Computed values

KCuTiTeSeS (space group P2₁/m, #11) by r²SCAN -> electrons per atom (filled shells, Te 5s) 1.8, band centre from the valence band top (filled shells, Te 5s) -11.31 eV, electrons per atom (filled shells, Te 5p) 4.6, band centre from the valence band top (filled shells, Te 5p) -2.73 eV, electrons per atom (filled shells, Se 4p) 4.9, band centre from the valence band top (filled shells, Se 4p) -3.57 eV
lead lutetium telluride PbLu₂Te₄ (space group P2/m, #10) by r2SCAN+rVV10 -> electrons per atom (filled shells, Pb 6s) 1.9, band centre from the valence band top (filled shells, Pb 6s) -7.72 eV, electrons per atom (filled shells, Pb 6p) 1.7, electrons per atom (filled shells, Lu 5d) 1.9, electrons per atom (filled shells, Lu 4f) 14, band centre from the valence band top (filled shells, Lu 4f) -5.09 eV
Mn3Fe2O8 (space group C2/m) by r2SCAN+U -> electrons per atom (filled shells, Mn 3d) 4.8, band centre from the valence band top (filled shells, Mn 3d) -5.41 eV, electrons per atom (filled shells, Fe 3d) 6.1, band centre from the valence band top (filled shells, Fe 3d) -3.96 eV, electrons per atom (filled shells, O 2p) 5.0, band centre from the valence band top (filled shells, O 2p) -4.66 eV
C₄H₇CuNO₅ (space group P2₁/c, #14) by r2SCAN+rVV10 -> electrons per atom (filled shells, C 2p) 2.2, band centre from the valence band top (filled shells, C 2p) -5.97 eV, electrons per atom (filled shells, O 2p) 4.8, band centre from the valence band top (filled shells, O 2p) -4.18 eV
palladium rhodium telluride PdRhTe₆ (space group R3̄, #148) by r2SCAN+rVV10 -> electrons per atom (filled shells, Pd 4d) 9.1, band centre from the Fermi level (filled shells, Pd 4d) -4.01 eV, electrons per atom (filled shells, Rh 4d) 8.3, band centre from the Fermi level (filled shells, Rh 4d) -3.13 eV, electrons per atom (filled shells, Te 5s) 1.9, band centre from the Fermi level (filled shells, Te 5s) -11.62 eV
ytterbium(III) sulfide (Yb₂S₃) (space group Ia3̄, #206) by r2SCAN+rVV10 -> electrons per atom (filled shells, Yb 5d) 1.9, electrons per atom (filled shells, Yb 4f) 13.3, band centre from the Fermi level (filled shells, Yb 4f) -1.59 eV, electrons per atom (filled shells, S 3p) 4.6, band centre from the Fermi level (filled shells, S 3p) -1.87 eV
CaAg₃Al₂ intermetallic (space group P6/mmm, #191) by r²SCAN -> electrons per atom (filled shells, Ag 4d) 9.8, band centre from the Fermi level (filled shells, Ag 4d) -5.48 eV, electrons per atom (filled shells, Al 3p) 2.7, band centre from the Fermi level (filled shells, Al 3p) -3.02 eV
strontium palladium bismuth antimonide Sr₄PdBi₂Sb₂ (space group C2/m, #12) by r2SCAN+rVV10 -> electrons per atom (filled shells, Sb 5s) 1.8, band centre from the Fermi level (filled shells, Sb 5s) -8.98 eV, electrons per atom (filled shells, Sb 5p) 4.6, band centre from the Fermi level (filled shells, Sb 5p) -1.99 eV
Fe2Ti3P6O24Te (space group P1) by r2SCAN+U -> electrons per atom (filled shells, Fe 3d) 6.1, band centre from the valence band top (filled shells, Fe 3d) -4.75 eV, electrons per atom (filled shells, Ti 3d) 2.0, band centre from the valence band top (filled shells, Ti 3d) -4.63 eV, electrons per atom (filled shells, P 3p) 1.0, band centre from the valence band top (filled shells, P 3p) -7.68 eV
ScMg₂In₄ intermetallic (space group Cmmm, #65) by r²SCAN -> electrons per atom (filled shells, Sc 3d) 2.0, band centre from the Fermi level (filled shells, Sc 3d) -1.45 eV, electrons per atom (filled shells, In 5s) 1.3, band centre from the Fermi level (filled shells, In 5s) -5.51 eV, electrons per atom (filled shells, In 5p) 2.5, band centre from the Fermi level (filled shells, In 5p) -2.66 eV
Co₃Se₄O₁₀Cl₂ (space group C2/m, #12) by r2SCAN+U -> electrons per atom (filled shells, O 2p) 4.8, band centre from the valence band top (filled shells, O 2p) -3.26 eV
Cu₃GeSeS₃ (space group Cm, #8) by r²SCAN -> electrons per atom (filled shells, Cu 3d) 9.7, band centre from the Fermi level (filled shells, Cu 3d) -2.21 eV, electrons per atom (filled shells, Ge 4s) 1.3, band centre from the Fermi level (filled shells, Ge 4s) -10.29 eV, electrons per atom (filled shells, Ge 4p) 2.2, electrons per atom (filled shells, Se 4p) 4.6
potassium copper titanium telluride K₂Cu₂TiTe₄ (space group C222, #21) by r2SCAN+rVV10 -> electrons per atom (filled shells, K 3p) 6.0, band centre from the valence band top (filled shells, K 3p) -14.61 eV, electrons per atom (filled shells, Cu 3d) 9.8, band centre from the valence band top (filled shells, Cu 3d) -2.45 eV, electrons per atom (filled shells, Ti 3d) 2.9, band centre from the valence band top (filled shells, Ti 3d) -2.03 eV
hafnium nitride (HfN) (space group P6₃/mmc, #194) by r²SCAN -> electrons per atom (filled shells, Hf 5d) 2.4, band centre from the Fermi level (filled shells, Hf 5d) -4.26 eV, electrons per atom (filled shells, N 2p) 4.1, band centre from the Fermi level (filled shells, N 2p) -5.29 eV
NbFeCoIr intermetallic (space group Pmmm, #47) by r²SCAN -> electrons per atom (filled shells, Ir 5d) 8.0, band centre from the Fermi level (filled shells, Ir 5d) -3.53 eV
rubidium copper indium chloride Rb₂CuInCl₆ (space group Fm3̄m, #225) by r2SCAN+rVV10 -> electrons per atom (filled shells, In 5p) 1.4, electrons per atom (filled shells, Cl 3p) 5.6, band centre from the valence band top (filled shells, Cl 3p) -3.60 eV
Pd5Au4In (space group P4/mmm) by r²SCAN -> electrons per atom (filled shells, In 5p) 2.1, band centre from the Fermi level (filled shells, In 5p) -3.97 eV
La4Ag2In5 (space group P2/m) by r²SCAN -> electrons per atom (filled shells, In 5s) 1.2, band centre from the Fermi level (filled shells, In 5s) -5.29 eV, electrons per atom (filled shells, In 5p) 2.0, band centre from the Fermi level (filled shells, In 5p) -1.92 eV
Sc₅Zr₅Sn₆ intermetallic (space group Amm2, #38) by r²SCAN -> electrons per atom (filled shells, Sn 5p) 3.2, band centre from the Fermi level (filled shells, Sn 5p) -2.65 eV
SrTaO3 (space group Pnma) by r²SCAN -> electrons per atom (filled shells, Ta 5d) 2.9, band centre from the Fermi level (filled shells, Ta 5d) -5.99 eV, electrons per atom (filled shells, O 2p) 5.1, band centre from the Fermi level (filled shells, O 2p) -6.87 eV
NiTe2O5 (space group Pnma) by r2SCAN+U -> electrons per atom (filled shells, O 2p) 5.1, band centre from the valence band top (filled shells, O 2p) -3.16 eV
Bi₁₁O₁₆(PO₄) (space group P1, #1) by r²SCAN -> electrons per atom (filled shells, Bi 6s) 1.6, band centre from the valence band top (filled shells, Bi 6s) -8.16 eV, electrons per atom (filled shells, Bi 6p) 1.4, band centre from the valence band top (filled shells, Bi 6p) -3.28 eV, electrons per atom (filled shells, P 3p) 1.1, band centre from the valence band top (filled shells, P 3p) -5.06 eV
CsCo₂AsBr₈ (space group R3̄, #148) by r2SCAN+U+rVV10 -> electrons per atom (filled shells, As 4p) 2.4, electrons per atom (filled shells, Br 4p) 5.4, band centre from the valence band top (filled shells, Br 4p) -1.86 eV
magnesium iron boride Mg₂FeB₆ (space group Pbam, #55) by r²SCAN -> electrons per atom (filled shells, Fe 3d) 6.8, band centre from the Fermi level (filled shells, Fe 3d) -1.92 eV, electrons per atom (filled shells, B 2p) 2.8, band centre from the Fermi level (filled shells, B 2p) -4.25 eV